Calculated properties

Sr2ZnSi2O7 (strontium zinc silicate) (space group P-42_1m)
functional: r2SCAN shifted to the HSE06 gap
refractive index in the long-wavelength limit: 1.65
ε_inf: 2.73
index of refraction at 589 nm: 1.67
birefringence in the long-wavelength limit: 0.006
589 nm birefringence: 0.006
Abbe value: 67

YVSe4 (space group P-1), at 300 K
functional: r2SCAN+rVV10
third- to second-order force ratio F3/F2 in percent at classical thermal displacements: 18
percent of heat-carrying phonon scattering due to four-phonon processes: 9
coherence contribution to lattice thermal conductivity in percent: 6

Ca2Pd3Bi5 (space group Cmc2_1)
functional: r2SCAN+rVV10
D(EF) with spin-orbit interaction: 0.37 per eV per atom

CsV2P5O16 (space group Pc)
functional: r2SCAN+U
electric field gradient Vzz at Cs: 5.07 ×10²¹ V/m²
(Vxx − Vyy)/Vzz at the Cs site: 0.63
magnitude of e²qQ/h at the Cs site: 0.420 MHz
max. NQR freq. (Cs): 0.086 MHz

AgCuB2Se4 (space group I-4), temperature: 300
functional: DFT-r2SCAN
κL along c at 300 K (r2SCAN-BTE): 1.77 W m⁻¹ K⁻¹

CuPd2Te4 (space group C2/m)
functional: DFT-r2SCAN
intensity reflection coefficient at 450 nm: 62 %
intensity reflection coefficient at 550 nm: 73 %
intensity reflection coefficient at 633 nm: 77 %
intensity reflection coefficient at 650 nm: 78 %

Ni4Ta2O9 (space group P-3c1)
functional: r2SCAN+U
square root of the c-axis mean-square displacement (MSD) of Ni at 298 K: 0.070 Å
u_rms of Ni perpendicular to c at 298 K: 0.066 Å
square root of the c-axis mean-square displacement (MSD) of Ta at 298 K: 0.053 Å
u_rms of Ta perpendicular to c at 298 K: 0.062 Å
square root of the c-axis mean-square displacement (MSD) of O at 298 K: 0.076 Å
u_rms of O perpendicular to c at 298 K: 0.071 Å

Mn5Co6Al (space group Cmmm)
functional: DFT-r2SCAN
electronic density of states at the Fermi level N(EF): 0.58 per eV per atom

Ag4Al5 (space group P-1)
functional: DFT-r2SCAN
electronic DOS in a window of about ±0.4 eV centered on the Fermi energy: 0.311 states/eV per atom

weberite-type Gd3NbO7 (space group C222_1), calculated at 300 K
functional: DFT-r2SCAN
third- to second-order force ratio F3/F2 in percent at classical thermal displacements: 14
percent of heat-carrying phonon scattering due to four-phonon processes: 25
coherence contribution to lattice thermal conductivity in percent: 28

TlAcTa2O7 (space group P4/mmm)
functional: DFT-HSE06
calculated energy gap: 3.73 eV

Rb3SrPb2F9 (space group P-3m1)
functional: DFT-r2SCAN
me* (∥ ab): 0.84 mₑ
c-axis electron effective mass: 1.4 mₑ